DFT results

## LaRuCoSi2 in I-4m2, #119
DFT (PBEsol) results
cell volume (Z = 2): 164.8 Å³

## NaLiTiTeO6 in R3, #146
MACE-MPA-0 (machine-learned potential) results
cell volume (hexagonal axes, Z = 3): 381.8 Å³

## cubic CsPbBr3 in Pm-3m
PET-MAD-S 1.6 (machine-learned potential) results
cell volume: 209.3 Å³
number of formula units Z: 1

## RbLiZrTe3 in P21/m, #11
r2SCAN+rVV10 results
cell volume (12 atoms): 393.6 Å³

## Sr2MnS4 in I4/mmm, #139
PET-OMat-S (machine-learned potential) results
cell volume: 321.0 Å³
number of atoms in the cell: 14

## Ba2CuAgC in P4/mmm
DFT-LDA results
cell volume (Z = 1): 120.4 Å³

## L12 NbRh3
HSEsol results
cell volume: 55.68 Å³
number of formula units Z: 1
volume per atom: 13.92 Å³

## hexagonal PtPb
r2SCAN meta-GGA results
cell volume: 89.28 Å³
number of atoms in the cell: 4

## SnTe (tin(II) telluride) in R-3m, #166
r2SCAN+rVV10 results
cell volume (hexagonal axes, Z = 6): 403.8 Å³
volume per atom: 33.65 Å³

## TiMo3 in Fm-3m, #225
MACE-MPA-0 (machine-learned potential) results
cell volume: 253.0 Å³
number of atoms in the cell: 16
volume per atom: 15.81 Å³

## Co2PdNi in Cmmm, #65
DFT (PBEsol) results
cell volume (Z = 2): 92.78 Å³
volume per atom: 11.60 Å³

## Ca3Be3Te2O12 in Ia-3d, #230
r2SCAN meta-GGA results
cell volume (160 atoms): 1698 Å³
volume per atom: 10.61 Å³

## AlN in P63/mmc
rev-vdW-DF2 results
cell volume: 61.83 Å³
number of formula units Z: 2

## zinc blende Si0.5Ge0.5
DFT (PBEsol) results
cell volume (8 atoms): 171.9 Å³

## Heusler Ni2VSn in Fm-3m
rVV10 results
cell volume (Z = 4): 225.0 Å³

## Na2RhTiO6 in R3
r2SCAN meta-GGA results
cell volume (hexagonal axes, Z = 3): 361.2 Å³

## Ta5Mo4Pt in P4/mmm, #123
PET-OMAD-S (machine-learned potential) results
cell volume: 163.8 Å³
number of formula units Z: 1

## Fr2NaLiS2 in P-4m2
PET-MAD-S 1.6 (machine-learned potential) results
cell volume: 179.8 Å³
number of formula units Z: 1
volume per atom: 29.97 Å³

## RhGe4P4 in P1, #1
r2SCAN meta-GGA results
cell volume: 167.2 Å³
number of formula units Z: 1
volume per atom: 18.58 Å³

## Tl2In3P3S3 in Pm, #6
DFT (PBEsol) results
cell volume: 295.7 Å³
number of atoms in the cell: 11
volume per atom: 26.88 Å³

## Au2Sb4Te3 in P-3m1, #164
r2SCAN meta-GGA results
cell volume: 247.2 Å³
number of atoms in the cell: 9

## Cd2SSe in P-4m2
PET-OMat-S (machine-learned potential) results
cell volume: 111.9 Å³
number of formula units Z: 1
volume per atom: 27.98 Å³

## PbRuTeO6 in P312
DFT (PBEsol) results
cell volume: 127.3 Å³
number of atoms in the cell: 9

## EuTa2S6 in Pbcn, #60
r2SCAN meta-GGA results
cell volume: 797.4 Å³
number of atoms in the cell: 36

## ordered Sn0.375Ge0.625 in Cm, #8
GFN1-xTB (tight binding) results
cell volume: 436.0 Å³
number of atoms in the cell: 16

## ordered ZnTe0.5Se0.5 in P3m1, #156
r2SCAN+rVV10 results
cell volume (4 atoms): 101.0 Å³

## Ge6Se5Te in C2/m, #12
PET-OMAD-S (machine-learned potential) results
cell volume (Z = 2): 533.1 Å³
volume per atom: 22.21 Å³

## BaSiAs2O8 in C2/m, #12
DFT (PBEsol) results
cell volume: 320.5 Å³
number of atoms in the cell: 24

## RuAl (ruthenium aluminide) in Cmme, #67
HSE06 hybrid DFT results
cell volume: 217.6 Å³
number of atoms in the cell: 16

## NaCu2LaAs2 in P-3m1, #164
r2SCAN meta-GGA results
cell volume (Z = 1): 122.7 Å³
volume per atom: 20.46 Å³

## SrScF5 in P-1, #2
DFT (PBEsol) results
cell volume (7 atoms): 105.8 Å³

## BaCu2GeSe4 in I222, #23
r2SCAN meta-GGA results
cell volume (Z = 2): 418.2 Å³